Computed values

According to r²SCAN+rVV10, Fe(110) on Ba₂OTe(001) has a shortest interfacial contact distance of 2.88 Å and an interface dipole potential of 3.06 eV.
At the r²SCAN level, TaTi₃ in No. 63 shows a formation energy per atom of 0.08 eV/atom.
According to r²SCAN, MoTaB₃ in No. 63 has a mean interband ε″ (800–2500 nm) of 55.
At the HSE level, IrRaNaH₆ in No. 216 shows a calculated energy band gap of 4.52 eV.
According to r²SCAN+rVV10, C9H15GdO12 in Cc has an effective electron mass at 3° to the c direction of 1.8 m_0, a conduction-band effective mass 3° off the bc-plane normal of 4.3 m_0 and a m_e* along b of 33 m_0.
At the r²SCAN level, Ge2Pb7C3 in Cm shows a formation energy per atom of 0.71 eV/atom.
According to r²SCAN+rVV10, Sn₂AgBaSe₆ in No. 15 has a Sn 5p orbital occupancy per atom of 2.0, a Se 4p orbital occupancy per atom of 4.7 and a centre of gravity of the occupied Se 4p states with respect to the Fermi energy of -2.42 eV.
At the HSE level, Cs₂GeTe₃ in No. 12 shows a calculated min. direct gap of 1.04 eV and a calculated band gap in the presence of spin-orbit coupling of 1.00 eV.